DFT results

rhombohedral palladium platinum hydride (PdPtH6) (#148), (10-10) in-plane biaxial strain of +1.6% / PBEsol / lowest optical phonon at the zone centre (negative if imaginary) 102.5 cm⁻¹
rhombohedral silver bismuth titanium sulfide (Ag3Bi3TiS8) (#166), conduction electrons / HSE06 + spin-orbit coupling / highest power factor over relaxation time (300 K) 15 ×10¹⁰ W/(m K² s) / highest power factor over relaxation time (600 K) 31 ×10¹⁰ W/(m K² s) / highest power factor over relaxation time (900 K) 39 ×10¹⁰ W/(m K² s)
K2Cu3Ge5O14 (P-1) / r2SCAN and HSE06 / static permittivity 8.1
monoclinic cobalt titanium sulfide (CoTi2S4) (#12) / PBEsol+DMFT at 600 K with a fixed double counting / magnetic ions' share of the states at the poorer edge of the gap by DMFT, taken as 0 if there is no gap or a wide band sets it 0.00 %